AgVP2Se6 [P1, #1], (0 0 1) facet, outermost layer Se, subsurface 2 Se and, on the other side, outermost layer 3 Se, subsurface P
functional: r2SCAN+rVV10
surface energy γ̄ (mean of top and bottom surfaces): 0.15 J m-2
cleavage energy: 18.2 meV Å⁻²
half the trace of the mean surface stress tensor (tensile positive): 0.0 N/m

UCuGa [P63/mmc, #194], (0001) facet, outermost layer CuGa, subsurface U and, on the other side, outermost layer U, subsurface CuGa
functional: DFT (r2SCAN)
surface energy γ̄ (mean of top and bottom surfaces): 1.45 J m-2
half the trace of the mean surface stress tensor (tensile positive): 1.7 N/m

In4Sn3O12 [P1, #1], (3 1 0) facet, outermost layer SnO3, subsurface In3Sn2O6 and, on the other side, outermost layer InO3, subsurface In3Sn2O6
functional: DFT (r2SCAN)
surface energy γ̄ (mean of top and bottom surfaces): 1.42 J m-2
E_SS − E_V (filled surface states): 0.73 eV
half the trace of the mean surface stress tensor (tensile positive): 1.9 N/m

antiperovskite Mn3PtN [Pm-3m], (111) surface, ending in N over Mn3Pt and, on the other side, ending in Mn3Pt over N
functional: DFT (r2SCAN)
surface energy γ̄ (mean of top and bottom surfaces): 1.75 J m-2
half the trace of the mean surface stress tensor (tensile positive): 1.1 N/m

HfSe [P-6m2, #187], (10-11) facet, outermost layer Se, subsurface Hf and, on the other side, outermost layer Hf, subsurface Se
functional: DFT (r2SCAN)
surface energy γ̄ (mean of top and bottom surfaces): 1.45 J m-2
half the trace of the mean surface stress tensor (tensile positive): 1.5 N/m

Y4TaN5 [I4, #79], (0 0 1) facet, outermost layer N, subsurface Y4N4 and, on the other side, outermost layer Ta, subsurface Y4N4
functional: DFT (r2SCAN)
surface energy γ̄ (mean of top and bottom surfaces): 1.12 J m-2
half the trace of the mean surface stress tensor (tensile positive): 1.8 N/m

SrPdAgGe2 [I-4m2, #119], (0 0 1) facet, outermost layer a half layer of Sr, subsurface Ge
functional: DFT (r2SCAN)
surface energy γ̄ (mean of top and bottom surfaces): 1.08 J m-2
half the trace of the mean surface stress tensor (tensile positive): 0.2 N/m

Mg(NO3)3 [Cc, #9], (0 0 1) facet, outermost layer Mg, subsurface O and, on the other side, outermost layer 3 O, subsurface O
functional: DFT (r2SCAN)
surface energy γ̄ (mean of top and bottom surfaces): 0.16 J m-2
half the trace of the mean surface stress tensor (tensile positive): -0.1 N/m